Simulation summary

indium bismuthide (P6₃/mmc) was studied in GGA-PBEsol, where its conventional cell volume (4 atoms) equals 120.4 Å³.